| Compound | Symmetry | System | measured | Method | Remark | Result |
|---|---|---|---|---|---|---|
| monoclinic Ca2SrBaSe4 | No. 10 | - | - | r2SCAN+rVV10 | - | mean Ba on-site force constant 90 N/m; mean Sr on-site force constant 72 N/m; mean Ca on-site force constant 69 N/m; mean Se on-site force constant 76 N/m |
| orthorhombic Ag2Pd2Sr7 | No. 44 | - | - | r2SCAN | - | volume 34.8 Å3/atom |
| tetragonal IrRu2Ti3 | No. 123 | - | - | PBEsol | - | room-temperature resistivity 36.7 μΩ cm |
| tetragonal Ru4CrV5 | No. 123 | - | - | r2SCAN | - | magnetic moment 0.24 Bohr magnetons per atom |
| TlSe-type GaInSe2 | No. 140 | under biaxial strain of +3.6% in the (001) plane, other dimensions fixed | - | HSEsol+SOC | - | theoretical VBM–CBM gap 0.19 eV |
| wulfenite (MoPbO4) | - | - | - | PBEsol | - | theoretical VBM–CBM gap 2.56 eV |
| orthorhombic AlY | No. 63 | - | - | r2SCAN | - | logarithmic volume derivative of the magnetic moment -0.80; K 63.2 GPa |
| tetragonal V3P2 | No. 83 | - | - | r2SCAN | - | electronic density of states at the Fermi level N(EF) 0.43 per eV per atom |
| monoclinic Al2Ga12CN13 | No. 5 | - | - | vdW-DF2 | doubtful | maximum local spin moment 0.213 μ_B |
| triclinic ReLi6O6 | No. 2 | - | - | r2SCAN | - | effective density of states at the valence band edge at 300 K 1.5e+20 cm⁻³; splitting between the top valence band and the next same-spin band 2.56 eV; energy distance to the opposite-spin VBM 2.43 eV |
| 3C-SiC | No. 216 | Ni atom occupying a C lattice site | - | HSE06 | - | E(2+/+) - E_VBM 1.72 eV; E_CBM - E(2+/+) 0.51 eV; E(+/0) - E_VBM 2.02 eV; E_CBM - E(+/0) 0.21 eV |
| krieselite (Al2GeO4F2) | - | Al on the Ge site, growth conditions most conducive to defect formation | - | r2SCAN with HSE06 band edges | further charges may be stable | formation energy E_f of the defect with charge -1 for a Fermi level at the top of the valence band 3.14 eV |
| tetragonal AlInCu2Pt2Hf2 | No. 115 | - | - | r2SCAN | - | C11 246 GPa; C12 103 GPa; C13 156 GPa; C33 193 GPa; C44 68.5 GPa; C66 16.9 GPa |
| triclinic AgMnSe2O8 | No. 2 | - | - | r2SCAN | - | modulus of elasticity in shear 21.4 GPa; tensile modulus 54.1 GPa; Poisson ratio 0.26; mass per unit volume 4.85 g/cm³; K 31.0 GPa; A^U 1.4 |
| cubic NbPbF6 | No. 225 | (110) surface, 9.4 Å thick layer | - | HSE06 | - | workfunction 3.28 eV |
| monoclinic U2AgRb2S6 | No. 12 | - | - | r2SCAN+rVV10 | - | ⟨q_Bader⟩(Rb) 0.83 e; ⟨q_Bader⟩(Ag) 0.50 e; ⟨q_Bader⟩(U) 2.16 e; ⟨q_Bader⟩(S) -1.08 e |
| rhombohedral TiS2 | No. 166 | P atom occupying a S lattice site, growth conditions most conducive to defect formation | - | r2SCAN+rVV10 with HSE06 band edges | further charges may be stable | formation energy E_f of the defect with charge +3 for a Fermi level at the top of the valence band 2.20 eV; formation energy E_f of the defect with charge +1 for a Fermi level at the top of the valence band 2.45 eV; formation energy E_f of the defect with charge -1 for a Fermi level at the top of the valence band 2.67 eV |
| famatinite-type Cu3AsSe4 | - | temperature: 300, grain: 20, mass of: As, mass: 27.0 | - | Boltzmann equation in r2SCAN, with As's mass set to 27 | - | average frequency-normalised phonon broadening at 300 K from Boltzmann transport in r2SCAN with a modified mass for one element 2.94 %; relative coherence contribution to the lattice thermal conductivity at 300 K (BTE, r2SCAN, one element's mass changed) 2.39 %; four-phonon contribution to the total scattering rate of heat-carrying phonons at 300 K with one element's mass modified (BTE, r2SCAN) 14.5 %; κ-weighted median phonon MFP at 300 K with mass substitution on one element (Boltzmann transport, r2SCAN meta-GGA) 109.3 nm |
| Ba2YTaO6 | I4/m | Ti on Ta's site | - | r2SCAN with HSE06 band edges | - | zero-phonon line for electron capture in charge state 0 4.08 eV; dFC (electron capture, initial charge state 0) 1.24 eV; mean energy of the phonons coupled to electron capture by a center of charge 0 53 meV; lower limit of the Huang-Rhys parameter for electron capture at q = 0 23.2; classical barrier for electron capture by multiphonon emission at a center of charge 0 1.63 eV; peak photon energy emitted if electron capture by the 0 charge state is radiative 2.84 eV |
| tetragonal BaS3 | No. 113 | - | - | r2SCAN | - | compression modulus 38 GPa |
| cubic CdSe(100) covered by PrSF(001) | - | - | - | r2SCAN+rVV10 | - | interface separation energy 0.307 J m⁻²; smallest cross-interface atomic separation 2.77 Å; interface dipole (ID) -0.481 eV |
| tetragonal MgSrSbF | No. 129 | vacant Mg site, growth conditions most conducive to defect formation | - | r2SCAN with HSE06 band edges | further charges may be stable | defect formation enthalpy with the Fermi energy at midgap 0.78 eV |
| theta-Al2O3 | C2/m | - | Al2O3 (sapphire (α), R-3c): thermal conductivity = 30 W/(m K) (300 K) | PBEsol | - | lowest zone-center optical phonon frequency (negative if imaginary) 186.0 1/cm; mean κ_lat (T = 300 K) 34.59 W m-1 K-1; average κL at 300 K (isotopically pure) 34.65 W m-1 K-1 |
| trigonal Ga4Sb3As | No. 156 | - | - | r2SCAN+rVV10 | - | volume 27.0 Å3/atom |